formula & symmetry & theory & result \\
\hline
Pt6MgSb & P4/mmm & r²SCAN & Pt 5d contribution to N(E_F) in states per eV per Pt atom 0.64; Sb 5s contribution to N(E_F) in states per eV per Sb atom 0.003; Sb 5p contribution to N(E_F) in states per eV per Sb atom 0.080 \\
Sn3LaBa & Cmcm & r²SCAN & Ba 5d contribution to N(E_F) in states per eV per Ba atom 0.46; La 5d contribution to N(E_F) in states per eV per La atom 0.70; La 4f contribution to N(E_F) in states per eV per La atom 0.087; Sn 5s contribution to N(E_F) in states per eV per Sn atom 0.029; Sn 5p contribution to N(E_F) in states per eV per Sn atom 0.29 \\
FeMn3Si4 & R3 & r²SCAN & Mn 3d contribution to N(E_F) in states per eV per Mn atom 0.49; Fe 3d contribution to N(E_F) in states per eV per Fe atom 0.53; Si 3p contribution to N(E_F) in states per eV per Si atom 0.054 \\
Pt3RhY4 & Pmm2 & r²SCAN & Y 4d contribution to N(E_F) in states per eV per Y atom 0.84; Rh 4d contribution to N(E_F) in states per eV per Rh atom 0.31; Pt 5d contribution to N(E_F) in states per eV per Pt atom 0.15 \\
InAgHf & Cmcm & r²SCAN & Hf 5d contribution to N(E_F) in states per eV per Hf atom 0.72; Ag 4d contribution to N(E_F) in states per eV per Ag atom 0.045; In 5s contribution to N(E_F) in states per eV per In atom 0.038; In 5p contribution to N(E_F) in states per eV per In atom 0.20 \\
Zn2AgMg8 & Immm & r²SCAN & Ag 4d contribution to N(E_F) in states per eV per Ag atom 0.022; Zn 3d contribution to N(E_F) in states per eV per Zn atom 0.003 \\
Y3Ir2Al9 & Immm & r²SCAN & Y 4d contribution to N(E_F) in states per eV per Y atom 0.33; Ir 5d contribution to N(E_F) in states per eV per Ir atom 0.37; Al 3p contribution to N(E_F) in states per eV per Al atom 0.14 \\
NpU2Cs3Se6 & C2/m & r2SCAN+rVV10 & U 6d contribution to N(E_F) in states per eV per U atom 0.023; U 5f contribution to N(E_F) in states per eV per U atom 0.47; Np 6d contribution to N(E_F) in states per eV per Np atom 0.026; Np 5f contribution to N(E_F) in states per eV per Np atom 0.018; Se 4p contribution to N(E_F) in states per eV per Se atom 0.009 \\
CrNbTa4 & P4/mmm & r²SCAN & Ta 5d contribution to N(E_F) in states per eV per Ta atom 0.83; Nb 4d contribution to N(E_F) in states per eV per Nb atom 1.06; Cr 3d contribution to N(E_F) in states per eV per Cr atom 1.15 \\
TiIrGa5 & P4/mmm & r²SCAN & Ti 3d contribution to N(E_F) in states per eV per Ti atom 1.18; Ir 5d contribution to N(E_F) in states per eV per Ir atom 0.30; Ga 4s contribution to N(E_F) in states per eV per Ga atom 0.060; Ga 4p contribution to N(E_F) in states per eV per Ga atom 0.17 \\
SnRuCoTi & F-43m & r²SCAN & Ti 3d contribution to N(E_F) in states per eV per Ti atom 0.47; Co 3d contribution to N(E_F) in states per eV per Co atom 0.32; Ru 4d contribution to N(E_F) in states per eV per Ru atom 0.37; Sn 5s contribution to N(E_F) in states per eV per Sn atom 0.014; Sn 5p contribution to N(E_F) in states per eV per Sn atom 0.19 \\
La3Pt4Au2 & C2/m & r²SCAN & La 5d contribution to N(E_F) in states per eV per La atom 0.54; La 4f contribution to N(E_F) in states per eV per La atom 0.056; Pt 5d contribution to N(E_F) in states per eV per Pt atom 0.21; Au 5d contribution to N(E_F) in states per eV per Au atom 0.088 \\
Y4N3S & P6_3/mmc & r²SCAN & Y 4d contribution to N(E_F) in states per eV per Y atom 0.27; N 2p contribution to N(E_F) in states per eV per N atom 0.037; S 3p contribution to N(E_F) in states per eV per S atom 0.022 \\
Pd6Cu5S & Immm & r²SCAN & Pd 4d contribution to N(E_F) in states per eV per Pd atom 0.33; Cu 3d contribution to N(E_F) in states per eV per Cu atom 0.15; S 3p contribution to N(E_F) in states per eV per S atom 0.68 \\
Sn3Ag3Ca & R-3 & r²SCAN & Ca 3d contribution to N(E_F) in states per eV per Ca atom 0.16; Ag 4d contribution to N(E_F) in states per eV per Ag atom 0.029; Sn 5s contribution to N(E_F) in states per eV per Sn atom 0.029; Sn 5p contribution to N(E_F) in states per eV per Sn atom 0.32 \\
Zr3Ag4 & I4/mmm & r²SCAN & Zr 4d contribution to N(E_F) in states per eV per Zr atom 0.63; Ag 4d contribution to N(E_F) in states per eV per Ag atom 0.028 \\